At the DFT-r2SCAN level, cubic hafnium silicide (Hf3Si) (space group #223) shows a free-carrier plasma frequency of 4.32 eV, a Fermi velocity v_F (rms) of 3.60 ×10⁵ m/s and a ρ_0λ product of 9.96 ×10⁻¹⁶ Ω m². At the r2SCAN+U level, orthorhombic vanadium fluoride (V3F10) (space group #51) shows a free-carrier plasma frequency of 1.08 eV, a Fermi velocity v_F (rms) of 1.51 ×10⁵ m/s, a ρ_0λ product of 67.2 ×10⁻¹⁶ Ω m², a minimum plasma energy ħω_p of 0.18 eV, an ω_p,max of 1.60 eV and a resistivity–mean free path product along the best axis of 31.7 ×10⁻¹⁶ Ω m². At the DFT-r2SCAN level, monoclinic manganese palladium antimonide (MnPd4Sb) (space group #12) shows a free-carrier plasma frequency of 4.99 eV, a Fermi velocity v_F (rms) of 5.85 ×10⁵ m/s, a ρ_0λ product of 12.5 ×10⁻¹⁶ Ω m², a minimum plasma energy ħω_p of 4.31 eV, an ω_p,max of 5.36 eV and a resistivity–mean free path product along the best axis of 11.1 ×10⁻¹⁶ Ω m². At the DFT-r2SCAN level, Ru5Pt4 (space group I4/mmm) shows a free-carrier plasma frequency of 5.01 eV, a Fermi velocity v_F (rms) of 4.07 ×10⁵ m/s, a ρ_0λ product of 8.81 ×10⁻¹⁶ Ω m², a minimum plasma energy ħω_p of 4.87 eV, an ω_p,max of 5.26 eV and a resistivity–mean free path product along the best axis of 7.80 ×10⁻¹⁶ Ω m².